Computed values

With r²SCAN, we obtain for MnPdPt (space group Pmmm) a magnetic moment of 1.16 μB per formula unit. Calculations on Mo5Ge3C (space group P63/mcm) with r²SCAN yield a total magnetic moment of 0.00 μB per formula unit. With r²SCAN, we obtain for Fe4Co5Ge3O16 (space group P-4m2) (remark: the magnetic order is undecided) a net magnetic moment per f.u. of 27.00 Bohr magnetons. With r2SCANh, we obtain for Zn16SiTe15 (space group I-43m) a magnetic moment of 0.00 μB/formula unit. Calculations on CrMoPt6 (space group P-6m2) with LDA (remark: another spin order may be lower) yield a magnetic moment of 2.67 μB/formula unit. With r²SCAN, we obtain for the zinc beryllium oxide Zn3Be2O5 (space group Pna2_1) a total magnetization of 0.00 μB per formula unit. With PBEsol, we obtain for the lanthanum nickel titanium oxide La2NiTiO6 (space group P4/mmm) a magnetic moment per formula unit of 0.35 μB. Calculations on NiPd intermetallic (space group P4/mmm) with r²SCAN yield a total spin moment per formula unit of 1.0 μB.